Simulation summary

## HfNbN₂ (P3̄m1)
PET-OMat-S (machine-learned potential) results
unit-cell volume (Z = 2): 90.22 Å³

## Hf₂WAu (Cmmm)
r2SCAN results
volume of the conventional unit cell (8 atoms): 150.6 Å³

## Pb₅Ge₄Si₇ (Pm)
PET-MAD-S 1.6 (machine-learned potential) results
volume of the conventional unit cell (Z = 1): 421.5 Å³

## In₅BP₅Sb (Pmm2)
MACE-MPA-0 (machine-learned potential) results
volume of the unit cell: 301.8 Å³
number of formula units Z: 1
volume per atom: 25.15 Å³

## CdCo₂P₂ (I4/mmm)
r2SCAN+rVV10 results
unit cell volume (Z = 2): 130.8 Å³

## SiGe₂C (P6̄m2)
r2SCAN results
volume of the unit cell (Z = 2): 127.8 Å³

## HfTiMo₂Si₄ (C2/m)
PBEsol results
volume of the unit cell: 241.1 Å³
number of formula units Z: 2

## ScCm₂NbO₇ (Imma)
r2SCAN results
unit cell volume: 583.9 Å³
number of atoms in the cell: 44
volume per atom: 13.27 Å³

## Zr₂OsN₂ (I4/mmm)
r2SCAN results
volume of the conventional unit cell (10 atoms): 126.0 Å³
volume per atom: 12.60 Å³

## CoPtTi₂Si₄ (Pm)
vdW-DF-cx results
unit cell volume (8 atoms): 113.9 Å³
volume per atom: 14.24 Å³

## Fe₂Co₃Pd₃ (P1̄)
EAM (force field) results
volume of the unit cell: 101.9 Å³
number of formula units Z: 1

## Sn₃GeO₈ (P2)
rigid-ion Morse (force field) results
cell volume V: 134.2 Å³
number of formula units Z: 1
volume per atom: 11.19 Å³

## molybdenum monoarsenide (P6₃/mmc)
HSE06 results
unit cell volume: 126.2 Å³
number of atoms in the cell: 8

## HfNb₅B₄ (P4/m)
r2SCAN results
cell volume (Z = 1): 129.4 Å³
volume per atom: 12.94 Å³

## GaAlN₂ (P3m1)
SCAN results
volume of the conventional unit cell: 43.52 Å³
number of formula units Z: 1
volume per atom: 10.88 Å³

## KTl3F4 (P4/nmm)
r2SCAN+rVV10 results
unit cell volume (Z = 2): 325.1 Å³
volume per atom: 20.32 Å³

## Se₅Te (C2)
PBE+D3(BJ) results
volume of the unit cell (12 atoms): 307.6 Å³

## ZrTaC₂ (Pmm2)
PBE results
unit-cell volume (Z = 1): 50.31 Å³

## RuRhPt₂ (R3m)
r2SCAN results
unit cell volume (hexagonal axes, 12 atoms): 173.6 Å³

## YZrGe (P4/nmm)
HSE06 results
conventional cell volume: 139.2 Å³
number of atoms in the cell: 6
volume per atom: 23.20 Å³

## Mo₃CrCo₂B₄ (C2)
r2SCAN results
cell volume: 196.8 Å³
number of formula units Z: 2

## Cs₂IBr₃ (Cm)
CAM-B3LYP results
unit-cell volume (12 atoms): 639.9 Å³

## MgBC (P6̄m2)
PBEsol results
cell volume (Z = 1): 25.98 Å³

## ScHf₂Sb (Cmcm)
r2SCAN results
unit cell volume: 367.4 Å³
number of formula units Z: 4

## BaPbBi₄NiTiSi₁₂O₃₆ (P312)
r2SCAN results
unit cell volume: 739.8 Å³
number of formula units Z: 1
volume per atom: 13.21 Å³

## AgRh₂F₁₁ (I4/mcm)
r2SCAN results
cell volume V (Z = 4): 805.3 Å³

## Sn₂SiC (Pmn2₁)
PET-OMat-S (machine-learned potential) results
volume of the unit cell (Z = 2): 154.9 Å³
volume per atom: 19.36 Å³

## CsCl-type ruthenium monosilicide (Pm3̄m)
SevenNet-0 (machine-learned potential) results
unit-cell volume: 25.41 Å³
number of atoms in the cell: 2
volume per atom: 12.71 Å³

## heazlewoodite (nickel subsulfide)
PBEsol results
unit cell volume (hexagonal axes, 15 atoms): 193.1 Å³

## Hf₅TiN₆ (P3̄m1)
PBE results
volume of the conventional unit cell: 136.7 Å³
number of atoms in the cell: 12

## CsLuS₂ (P6₃/mmc)
r2SCAN+rVV10 results
unit cell volume (Z = 2): 217.9 Å³

## Fe₆GaGe (P4/mmm)
r2SCAN results
unit-cell volume (Z = 1): 97.20 Å³